First-principles data

Compound & Space group & Method & Remark & Result \\
\hline
CuAgZnZrSe4 & C2 & AM05 & - & unit cell volume 384.1 Å³; number of formula units Z 2 \\
ErMgAg & P$\bar{6}$2m & r2SCAN meta-GGA & - & volume of the unit cell 204.9 Å³; number of formula units Z 3 \\
Pd$_2$GeSi & Pmn2$_1$ & DFT-LDA & - & unit cell volume 119.6 Å³; number of formula units Z 2; volume per atom 14.95 Å³ \\
Pt$_2$Si & P$\bar{6}$2m & HISS & - & unit cell volume (9 atoms) 128.1 Å³ \\
CdZn4S5 & R3m & GGA-PBEsol & - & volume of the conventional unit cell (hexagonal axes) 606.8 Å³; number of atoms in the cell 30 \\
ZrTa3Nb4N8 & P3m1 & r2SCAN meta-GGA & - & unit cell volume (Z = 1) 172.7 Å³ \\
IrRu3Si4 & Pm & PET-OMat-S (machine-learned potential) & - & unit cell volume 109.9 Å³; number of formula units Z 1 \\
Sn$_2$GeZnO$_4$ & Pm & DFT-LDA & - & conventional cell volume 127.6 Å³; number of formula units Z 1 \\
Mn$_4$Al$_5$Cr$_3$O$_{16}$ & P2 & r2SCAN+U & - & volume of the unit cell 285.3 Å³; number of atoms in the cell 28 \\
Ta$_2$WH$_2$ & Imm2 & r2SCAN meta-GGA & - & cell volume 113.6 Å³; number of atoms in the cell 10 \\
ordered MgSnAs$_{0.5}$P$_{1.5}$ & C2 & r2SCAN+rVV10 & - & conventional cell volume 406.4 Å³; number of atoms in the cell 16 \\
Cs$_2$TlCu$_2$Cl$_7$ & I4/mmm & r2SCAN+rVV10 & - & volume of the conventional unit cell 623.0 Å³; number of formula units Z 2 \\
CaCl$_2$ & Fm$\bar{3}$m & AM05 & - & conventional cell volume (Z = 4) 299.7 Å³ \\
In$_3$PtSn$_8$ & Pm$\bar{3}$m & SevenNet-l3i5 (machine-learned potential) & - & volume of the conventional unit cell (Z = 1) 369.5 Å³ \\
CdZn2SeTe2 & P3m1 & GGA-PBE & - & conventional cell volume (Z = 1) 176.6 Å³ \\
Ni7Pt2 & P-62m & HSE06 hybrid DFT & doubtful: the cell isn't fully relaxed & conventional cell volume 116.9 Å³; number of formula units Z 1 \\
La$_2$AsSe & C2/c & PET-OMAD-S (machine-learned potential) & - & cell volume (Z = 8) 903.3 Å³; volume per atom 28.23 Å³ \\
RaGe$_3$ & R$\bar{3}$m & r2SCAN+rVV10 & - & unit cell volume (hexagonal axes, Z = 6) 661.4 Å³ \\
BeNi4Al6SiO16 & I-42d & r2SCAN meta-GGA & - & volume of the unit cell 1008 Å³; number of formula units Z 4 \\
AgInTe$_2$ & P$\bar{4}$m2 & GGA-PBEsol & - & unit cell volume 132.0 Å³; number of formula units Z 1 \\
K$_2$BeTe$_2$ & Ibam & r2SCAN meta-GGA & - & cell volume 662.2 Å³; number of formula units Z 4 \\
BiO$_2$ & I4$_1$/amd & GGA-PBEsol & - & volume of the conventional unit cell 210.7 Å³; number of atoms in the cell 12 \\
Cd2Os2O7 & Fd-3m & r2SCAN meta-GGA & - & volume of the conventional unit cell (Z = 8) 1060 Å³ \\
TaAuGa$_2$ & P4/mmm & HSE12 & - & unit cell volume (Z = 1) 64.44 Å³ \\